Calculated properties

At the r²SCAN+rVV10 level, monoclinic ErNa₂Se₄Y (P2/m, monoclinic) shows a unit cell volume (8 atoms) of 198.9 Å³ and a volume per atom of 24.86 Å³.
At the r2SCAN level, BaMg3Ga2 (C2/m) shows a conventional cell volume of 613.9 Å³ and a number of atoms in the cell of 24.
According to r2SCAN, Ba4CuInBi4 (Cm) has a volume of the unit cell (20 atoms) of 799.8 Å³.
At the PBEsol level, Ni7Li4Cu (Pm) shows a unit cell volume of 131.1 Å³, a number of atoms in the cell of 12 and a volume per atom of 10.92 Å³.
At the r²SCAN+rVV10 level, orthorhombic Co₂NiPd₃Ti₆ (Cmmm, orthorhombic) shows a unit cell volume (24 atoms) of 336.1 Å³ and a volume per atom of 14.00 Å³.
At the r²SCAN+D3(BJ) level, orthorhombic Na₃S₂Se₂V (Cmm2, orthorhombic) shows a volume of the conventional unit cell (16 atoms) of 639.7 Å³.
At the r2SCAN level, monoclinic GaNi₈Pt₃ (Cm, monoclinic) shows a volume of the conventional unit cell (Z = 2) of 291.6 Å³.
At the PBEsol level, Sc4HfAl2 (R-3m) shows a unit-cell volume (hexagonal axes, 21 atoms) of 437.6 Å³.
According to r2SCAN, Pt2Mo-type MoNi₂ (Immm, orthorhombic) has a unit-cell volume of 72.12 Å³ and a number of formula units Z of 2.
According to PBEsol, cubic NiRu₂ (Fm-3m, cubic) has a volume of the unit cell (12 atoms) of 169.0 Å³.
According to r2SCAN, delafossite copper scandium oxide (R-3m, rhombohedral) has a unit-cell volume (hexagonal axes) of 152.5 Å³ and a number of atoms in the cell of 12.
According to r²SCAN+rVV10, Li3CeBi2 (P-3m1) has a conventional cell volume (6 atoms) of 143.0 Å³.